{"formula": "Hf2GeN4", "sg": "I-42d, tetragonal", "xc": "PET-MAD, harmonic, on a structure that the potential relaxed and DFT didn't", "lowest Γ-point optical phonon frequency from a machine-learned potential (negative if imaginary) [1/cm]": 89, "highest Γ-point phonon frequency without LO-TO splitting (machine-learning potential) [1/cm]": 814, "lowest phonon frequency at cell-doubling wavevectors from a machine-learning potential (negative if imaginary) [1/cm]": 72, "frequency of the most unstable phonon mode with a machine-learned interatomic potential (negative, or 0 if all modes are stable) [1/cm]": 0, "phonon ω_max (MLIP) [1/cm]": 862, "⟨ω_ph⟩ (ML potential) [1/cm]": 399}
{"formula": "Gd2RuO5", "sg": "C2/m, monoclinic", "xc": "PET-OMat, harmonic, on a structure that the potential relaxed and DFT didn't", "lowest Γ-point optical phonon frequency from a machine-learned potential (negative if imaginary) [1/cm]": 99, "highest Γ-point phonon frequency without LO-TO splitting (machine-learning potential) [1/cm]": 631, "lowest phonon frequency at cell-doubling wavevectors from a machine-learning potential (negative if imaginary) [1/cm]": 46, "frequency of the most unstable phonon mode with a machine-learned interatomic potential (negative, or 0 if all modes are stable) [1/cm]": 0, "phonon ω_max (MLIP) [1/cm]": 634, "⟨ω_ph⟩ (ML potential) [1/cm]": 305}
{"formula": "BiPtAlSe4", "sg": "Pnma, orthorhombic", "xc": "PET-MAD, harmonic, on a structure that the potential relaxed and DFT didn't", "lowest Γ-point optical phonon frequency from a machine-learned potential (negative if imaginary) [1/cm]": 22, "highest Γ-point phonon frequency without LO-TO splitting (machine-learning potential) [1/cm]": 402, "lowest phonon frequency at cell-doubling wavevectors from a machine-learning potential (negative if imaginary) [1/cm]": 12, "frequency of the most unstable phonon mode with a machine-learned interatomic potential (negative, or 0 if all modes are stable) [1/cm]": 0, "phonon ω_max (MLIP) [1/cm]": 402, "⟨ω_ph⟩ (ML potential) [1/cm]": 159}
{"formula": "Cu5Si2", "sg": "Ibam, orthorhombic", "xc": "PET-MAD, harmonic, on a structure that the potential relaxed and DFT didn't", "lowest Γ-point optical phonon frequency from a machine-learned potential (negative if imaginary) [1/cm]": -23, "highest Γ-point phonon frequency without LO-TO splitting (machine-learning potential) [1/cm]": 369, "lowest phonon frequency at cell-doubling wavevectors from a machine-learning potential (negative if imaginary) [1/cm]": 48, "frequency of the most unstable phonon mode with a machine-learned interatomic potential (negative, or 0 if all modes are stable) [1/cm]": -23, "phonon ω_max (MLIP) [1/cm]": 375}